Computed values

TiPt12In3 in P4/mmm; DFT-r2SCAN; modulus of rigidity: 77 GPa; tensile modulus: 207 GPa
trigonal Ga3B3As4Sb2 in P3m1, #156, (0001)-plane biaxial strain: -1.2%; DFT-r2SCAN; strain-induced change in total energy: 3.530 meV/atom; average in-plane stress (σxx + σyy)/2 (tensile > 0): -2.410 GPa